Task: estimate the r2SCAN+rVV10 result for tetragonal CuGa5Te8 [P-42m, No. 111].
Answer: number of electrons in occupied 3d states per Cu atom 9.8, VBM-referenced center of mass of the occupied Cu 3d partial DOS -2.01 eV, number of electrons in occupied 4s states per Ga atom 1.2, VBM-referenced center of mass of the occupied Ga 4s partial DOS -7.37 eV, number of electrons in occupied 4p states per Ga atom 1.9 and number of electrons in occupied 5s states per Te atom 1.7

Q: What does r2SCAN+rVV10 with HSE06 band edges give for P substituting for S in orthorhombic RbKS [Pnma, No. 62]?
A: The ZPL energy for hole capture by the -1 charge state is 2.12 eV, the reorganisation energy λ for hole capture by a centre of charge -1 is 0.51 eV, the mean energy of the phonons coupled to hole capture by a centre of charge -1 is 19 meV, the lower-bound Huang-Rhys factor for capture of a hole by the defect with charge -1 is 26.4 and the photoluminescence peak energy for radiative recombination of a valence-band hole with the defect in charge state -1 is 1.61 eV.

Task: estimate the r2SCAN result for tetragonal Zr5Al2Sb [I4/mcm, No. 140].
Answer: bare conduction-electron plasma energy Ep 2.39 eV, minimum unscreened ħω_p over polarizations 2.06 eV, lowest plasmon energy 16.35 eV, solar absorptance of an opaque sample 47 %, T_vis of a 10 nm film 29 % and spectral width of the indefinite-permittivity range 0.00 eV

Task: estimate the r2SCAN+rVV10 result for monoclinic ScZr2Te4 [C2/m, No. 12].
Answer: mean ε2 over 800–2500 nm (interband only, no Drude term) 13